Within r²SCAN+U+rVV10, brucite-type manganous hydroxide is found to have a cell volume V of 43.75 Å³ and a number of atoms in the cell of 5.
orthorhombic Sr2Si3 (Cmcm, #63) was studied in PET-OMat-S (machine-learned potential), where its cell volume V equals 495.9 Å³ and its number of formula units Z equals 4.
Within GGA-PBEsol, cubic MnRuCoAl (F-43m, #216) is found to have a cell volume V (16 atoms) of 193.0 Å³ and a volume per atom of 12.06 Å³.
monoclinic NaCrTiS4 (Cm, #8) was studied in r²SCAN, where its cell volume V equals 285.4 Å³, its number of atoms in the cell equals 14 and its volume per atom equals 20.39 Å³.